Simulation summary

formula, space group, method, result
MoV, Fd3̄m, PET-OMat-S (machine-learned potential), volume of the conventional unit cell 233.3 Å³; number of atoms in the cell 16; volume per atom 14.58 Å³
As₂Au₃Rb₃, R3̄m, r2SCAN, volume of the conventional unit cell (hexagonal axes) 728.9 Å³; number of formula units Z 3; volume per atom 30.37 Å³
CoPt₂, Immm, HSE06, volume of the conventional unit cell 87.13 Å³; number of formula units Z 2; volume per atom 14.52 Å³
NiRuSi₂, P2₁, r2SCAN, volume of the conventional unit cell 96.13 Å³; number of atoms in the cell 8
Mg2ZrS3O, Cm, r2SCAN, volume of the conventional unit cell (Z = 2) 298.4 Å³
Cu₂InSc, Immm, r2SCAN, volume of the conventional unit cell (8 atoms) 128.7 Å³
Al₂CuLa₃O₉, P3̄m1, r2SCAN, volume of the conventional unit cell (15 atoms) 166.1 Å³; volume per atom 11.07 Å³
AgRbS₃Zr, P2₁/m, r2SCAN+rVV10, volume of the conventional unit cell 290.6 Å³; number of formula units Z 2